Calculated properties

| compound | symmetry | method | result |
|---|---|---|---|
| MgMn₅Se₆ | P6̄2m, #189 | vdW-DF-cx | unit-cell volume (Z = 1) 288.0 Å³; volume per atom 24.00 Å³ |
| Al₂NP | R3m, #160 | PET-OMat-S (machine-learned potential) | unit-cell volume (hexagonal axes) 182.5 Å³; number of formula units Z 3 |
| CdAl₄Sb₄S | R3m, #160 | r²SCAN+rVV10 | unit-cell volume (hexagonal axes) 850.2 Å³; number of formula units Z 3; volume per atom 28.34 Å³ |
| Ra₂Cu₂NpSe₅ | C2/m, #12 | r²SCAN+rVV10 | unit-cell volume (Z = 2) 537.0 Å³ |
| La4O4TeS | P-3m1 | HSE06 | unit-cell volume 210.2 Å³; number of atoms in the cell 10 |
| tungsten(VI) sulfide | P4/nmm, #129 | HSEsol | unit-cell volume (8 atoms) 236.4 Å³; volume per atom 29.55 Å³ |
| lithium hexahydridoplatinate(IV) | Fm3̄m, #225 | HSE06 | unit-cell volume 295.7 Å³; number of formula units Z 4; volume per atom 8.214 Å³ |
| PtCoRh₃Ni₃ | Pmm2, #25 | r2SCAN | unit-cell volume 101.4 Å³; number of formula units Z 1 |
| RhNi | R-3m | revTPSS | unit-cell volume (hexagonal axes, Z = 3) 73.30 Å³; volume per atom 12.22 Å³ |
| Ti₅Te₈ | C2/m, #12 | AM05 | unit-cell volume 641.7 Å³; number of formula units Z 2; volume per atom 24.68 Å³ |
| SnWS₄ | P1, #1 | rVV10 | unit-cell volume (6 atoms) 131.6 Å³; volume per atom 21.94 Å³ |
| Ag₅PdSn₂ | Pmm2, #25 | PBE | unit-cell volume 150.1 Å³; number of atoms in the cell 8 |
| NbAgCo₂Ni₂ | Imm2, #44 | PBEsol | unit-cell volume 146.5 Å³; number of atoms in the cell 12 |
| TaCl₃Br | C2/m, #12 | r²SCAN+D3(BJ) | unit-cell volume 514.5 Å³; number of atoms in the cell 20 |
| Ni₃AuSn₂ | P3̄m1, #164 | r2SCAN | unit-cell volume 88.74 Å³; number of formula units Z 1; volume per atom 14.79 Å³ |
| Mn7Ge | Imm2 | r2SCAN | unit-cell volume 224.3 Å³; number of atoms in the cell 16 |